Sc<sub>3</sub>RhO (space group No. 63)
functional: r²SCAN
interband contribution to ε<sub>2</sub> at 0.5 eV: 59
interband contribution to ε<sub>2</sub> at 0.75 eV: 31
interband contribution to ε<sub>2</sub> at 1 eV: 24
interband contribution to ε<sub>2</sub> at 1.25 eV: 25
interband contribution to ε<sub>2</sub> at 1.5 eV: 23
interband contribution to ε<sub>2</sub> at 2 eV: 13

Nb2W4Si5 (space group Ibam)
functional: r²SCAN
interband contribution to ε<sub>2</sub> at 0.5 eV: 110
interband contribution to ε<sub>2</sub> at 0.75 eV: 65
interband contribution to ε<sub>2</sub> at 1 eV: 40
interband contribution to ε<sub>2</sub> at 1.25 eV: 27
interband contribution to ε<sub>2</sub> at 1.5 eV: 21
interband contribution to ε<sub>2</sub> at 2 eV: 20

ScAg<sub>2</sub>Ga (space group No. 194)
functional: r²SCAN
interband contribution to ε<sub>2</sub> at 0.5 eV: 58
interband contribution to ε<sub>2</sub> at 0.75 eV: 40
interband contribution to ε<sub>2</sub> at 1 eV: 23
interband contribution to ε<sub>2</sub> at 1.25 eV: 15
interband contribution to ε<sub>2</sub> at 1.5 eV: 12
interband contribution to ε<sub>2</sub> at 2 eV: 19

Mg<sub>5</sub>In<sub>2</sub>Ga<sub>5</sub> (space group No. 12)
functional: r²SCAN
interband contribution to ε<sub>2</sub> at 3 eV: 8.2
interband contribution to ε<sub>2</sub> at 5 eV: 1.6

Ca<sub>4</sub>Au<sub>2</sub>N (space group No. 139)
functional: r²SCAN
interband contribution to ε<sub>2</sub> at 0.5 eV: 13
interband contribution to ε<sub>2</sub> at 0.75 eV: 16
interband contribution to ε<sub>2</sub> at 1 eV: 17
interband contribution to ε<sub>2</sub> at 1.25 eV: 32
interband contribution to ε<sub>2</sub> at 1.5 eV: 16
interband contribution to ε<sub>2</sub> at 2 eV: 6.2

Ba<sub>3</sub>Mg<sub>7</sub>Zn<sub>2</sub> (space group No. 166)
functional: r²SCAN
interband contribution to ε<sub>2</sub> at 0.5 eV: 97
interband contribution to ε<sub>2</sub> at 0.75 eV: 52
interband contribution to ε<sub>2</sub> at 1 eV: 36
interband contribution to ε<sub>2</sub> at 1.25 eV: 24
interband contribution to ε<sub>2</sub> at 1.5 eV: 19
interband contribution to ε<sub>2</sub> at 2 eV: 13

Zr<sub>4</sub>TiFe<sub>5</sub> (space group No. 123)
functional: r²SCAN
interband contribution to ε<sub>2</sub> at 3 eV: 17
interband contribution to ε<sub>2</sub> at 5 eV: 11

Au<sub>8</sub>In<sub>2</sub>Bi (space group No. 2)
functional: r²SCAN
interband contribution to ε<sub>2</sub> at 3 eV: 9.1
interband contribution to ε<sub>2</sub> at 5 eV: 4.9

CsRbAgCl<sub>4</sub> (space group No. 63)
functional: r2SCAN+rVV10
interband contribution to ε<sub>2</sub> at 3 eV: 0.26
interband contribution to ε<sub>2</sub> at 5 eV: 0.01

TaNb<sub>5</sub>W<sub>2</sub> (space group No. 139)
functional: r²SCAN
interband contribution to ε<sub>2</sub> at 0.5 eV: 35
interband contribution to ε<sub>2</sub> at 0.75 eV: 29
interband contribution to ε<sub>2</sub> at 1 eV: 15
interband contribution to ε<sub>2</sub> at 1.25 eV: 14
interband contribution to ε<sub>2</sub> at 1.5 eV: 17
interband contribution to ε<sub>2</sub> at 2 eV: 21

Tb<sub>4</sub>FeGa<sub>12</sub> (space group No. 229)
functional: r²SCAN
interband contribution to ε<sub>2</sub> at 3 eV: 17
interband contribution to ε<sub>2</sub> at 5 eV: 7.5

Rh2GaAl (space group Pmma)
functional: r²SCAN
interband contribution to ε<sub>2</sub> at 3 eV: 12
interband contribution to ε<sub>2</sub> at 5 eV: 4.9

SrCaAgAu (space group Amm2)
functional: r²SCAN
interband contribution to ε<sub>2</sub> at 3 eV: 5.0
interband contribution to ε<sub>2</sub> at 5 eV: 4.0

Ca<sub>4</sub>GaP (space group No. 123)
functional: r²SCAN
interband contribution to ε<sub>2</sub> at 3 eV: 7.0
interband contribution to ε<sub>2</sub> at 5 eV: 5.1

La2MgSn8 (space group P4/mmm)
functional: r²SCAN
interband contribution to ε<sub>2</sub> at 0.5 eV: 125
interband contribution to ε<sub>2</sub> at 0.75 eV: 73
interband contribution to ε<sub>2</sub> at 1 eV: 47
interband contribution to ε<sub>2</sub> at 1.25 eV: 37
interband contribution to ε<sub>2</sub> at 1.5 eV: 31
interband contribution to ε<sub>2</sub> at 2 eV: 18

Ni<sub>5</sub>Al<sub>6</sub> (space group No. 71)
functional: r²SCAN
interband contribution to ε<sub>2</sub> at 0.5 eV: 85
interband contribution to ε<sub>2</sub> at 0.75 eV: 53
interband contribution to ε<sub>2</sub> at 1 eV: 27
interband contribution to ε<sub>2</sub> at 1.25 eV: 15
interband contribution to ε<sub>2</sub> at 1.5 eV: 9.7
interband contribution to ε<sub>2</sub> at 2 eV: 8.0